formula; space group; method; result
BaBi; P63/mmc, no. 194; r²SCAN; "volume of the conventional unit cell (Z = 4) 364.7 Å³; volume per atom 45.59 Å³"
AcSCl; Pca21, no. 29; r²SCAN; "cell volume V 373.2 Å³; number of atoms in the cell 12"
half-Heusler NbCoSb; F-43m; r²SCAN; unit-cell volume (12 atoms) 209.3 Å³
Pr3Nd2Te6; C2/m, no. 12; rev-vdW-DF2; "volume of the unit cell (Z = 2) 747.8 Å³; volume per atom 33.99 Å³"
WP (tungsten phosphide); I41md, no. 109; rev-vdW-DF2; unit cell volume (8 atoms) 116.8 Å³
C20H10F8O4; P-1, no. 2; rVV10; "cell volume V 438.0 Å³; number of formula units Z 1"
RbLiCl2; I4/mcm; r²SCAN+rVV10; "volume of the conventional unit cell 391.2 Å³; number of atoms in the cell 16"
SrMgGa3; I-4m2; LDA; "unit cell volume 209.1 Å³; number of atoms in the cell 10"